First-principles data

Q: What does GGA-PBEsol give for titanium(II) selenide (TiSe) [#194]?
A: The unit cell volume (Z = 2) is 66.01 Å³ and the volume per atom is 16.50 Å³.

Task: estimate the r²SCAN result for Co2MnNb [#225].
Answer: unit cell volume 212.2 Å³, number of formula units Z 4 and volume per atom 13.26 Å³

Q: What does GGA-PBEsol give for LaNaRb2F6 [#87]?
A: The unit cell volume (20 atoms) is 370.4 Å³.

Q: What does GGA-PBEsol give for CoIr5 [#65]?
A: The unit cell volume is 161.8 Å³, the number of formula units Z is 2 and the volume per atom is 13.48 Å³.

Q: What does PBE0 give for SnCs2S3 [#12]?
A: The unit cell volume (Z = 4) is 907.2 Å³ and the volume per atom is 37.80 Å³.

Q: What does r²SCAN give for RhNiSc2 [#123]?
A: The unit cell volume is 64.36 Å³, the number of formula units Z is 1 and the volume per atom is 16.09 Å³.

Q: What does r²SCAN give for InSnRbCl6 [#149]?
A: The unit cell volume is 305.1 Å³ and the number of formula units Z is 1.

Q: What does GGA-PBEsol give for AlB2-type TaB2 [P6/mmm]?
A: The unit cell volume (Z = 1) is 27.08 Å³.

Q: What does r²SCAN give for ZrURb2O6 [#99]?
A: The unit cell volume is 152.0 Å³, the number of atoms in the cell is 10 and the volume per atom is 15.20 Å³.

Task: estimate the PET-MAD-S 1.6 (machine-learned potential) result for InZn2AgS4 [#121].
Answer: unit cell volume (16 atoms) 350.9 Å³

Task: estimate the r²SCAN+D4 result for NbSe2Br2 [#12].
Answer: unit cell volume 524.6 Å³ and number of formula units Z 4

Q: What does MACE-MPA-0 (machine-learned potential) give for ZnCo4Hf5 [#123]?
A: The unit cell volume is 161.1 Å³ and the number of atoms in the cell is 10.

Q: What does HSE give for Sn2Cu [#12]?
A: The unit cell volume (Z = 4) is 253.5 Å³.

Q: What does rev-vdW-DF2 give for PtSn2S6 [#164]?
A: The unit cell volume (9 atoms) is 192.7 Å³ and the volume per atom is 21.41 Å³.

Q: What does r²SCAN+rVV10 give for MnBa15P48 [#1]?
A: The unit cell volume is 1585 Å³ and the number of atoms in the cell is 64.

Task: estimate the r²SCAN result for LaAgS [#129].
Answer: unit cell volume (6 atoms) 146.4 Å³

Q: What does r²SCAN give for rock-salt lanthanum monotelluride?
A: The unit cell volume (Z = 4) is 274.2 Å³.

Task: estimate the r²SCAN result for Y3Te2S2 [#12].
Answer: unit cell volume (Z = 2) 392.7 Å³ and volume per atom 28.05 Å³

Q: What does MACE-MPA-0 (machine-learned potential) give for Al2Ga3InP6 [#156]?
A: The unit cell volume (Z = 1) is 262.0 Å³ and the volume per atom is 21.83 Å³.

Q: What does r²SCAN give for TmMgIn [P-62m]?
A: The unit cell volume is 220.5 Å³ and the number of atoms in the cell is 9.

Task: estimate the HSE result for K4Cs4Te3Se [#107].
Answer: unit cell volume 1110 Å³ and number of formula units Z 2

Task: estimate the GGA-PBE result for SnInTh [#141].
Answer: unit cell volume 670.8 Å³ and number of formula units Z 8

Task: estimate the PET-OMAD-S (machine-learned potential) result for Al2Mo [#141].
Answer: unit cell volume (Z = 8) 356.2 Å³

Q: What does r²SCAN+U give for Re3Ni34O40 [#139]?
A: The unit cell volume (154 atoms) is 1485 Å³ and the volume per atom is 9.640 Å³.